First-principles data

We ran r²SCAN on Y6Zn5Al [Cmmm] and found that its enthalpy of formation is -0.40 eV atom⁻¹.
When tetragonal In$_{2}$Te$_{5}$ [I4/m] is calculated with rSCAN (remark: doubtful: it includes the strain energy of another functional's geometry), the enthalpy of formation is -0.32 eV atom⁻¹. As measured, In2Te5 (phase not stated) has a formation enthalpy of -175.3 kJ/mol, or -0.2596 eV/atom (298.15 K).
When monoclinic Li$_{5}$BiF$_{8}$ [C2/m] is calculated with WC, the enthalpy of formation is -2.80 eV atom⁻¹.
When trigonal W$_{4}$Mo$_{2}$C$_{3}$Si$_{3}$ [P3m1] is calculated with GGA-PBEsol, the enthalpy of formation is -0.15 eV atom⁻¹.